Calculated properties

ordered Hf0.8Zr0.2C (I4/m) was studied in r²SCAN, where its spectral width of the hyperbolic region equals 0.00 eV, its chroma equals 4, its L* equals 72, its color coordinate a* equals 1, its CIE b* equals 4 and its lowest of the three principal plasma energies equals 3.58 eV.